According to BEEF-vdW, Ba2Au2Sn (space group C2/m, #12) has an average volume per atom of 32.1 Å³ per atom.
According to r2SCAN, Y3Ni2AuIn3 (space group P-62m, #189) has a N_4d(EF) of Y in states/(eV·Y atom) of 0.69, a N_3d(EF) of Ni in states/(eV·Ni atom) of 0.41, a N_5d(EF) of Au in states/(eV·Au atom) of 0.059, a N_5s(EF) of In in states/(eV·In atom) of 0.022 and a N_5p(EF) of In in states/(eV·In atom) of 0.51.
According to r2SCAN+rVV10, Ge2WO7 (space group P-1) has a net magnetization of 0.00 μ_B/atom.
At the r2SCAN+U shifted to the HSE06 gap level, Ca6MoO8 (space group I4/mmm, #139) shows a n∞ of 1.92, a high-frequency dielectric constant of 3.70, a refractive index n (λ = 589 nm) of 1.97, a lowest photon energy with direct absorption coefficient α_dir ≥ 1 μm⁻¹ of 3.48 eV, a computed excess of the optical onset over the energy gap of 1.67 eV and a lowest photon energy with direct absorption coefficient α_dir ≥ 10 μm⁻¹ of 4.15 eV.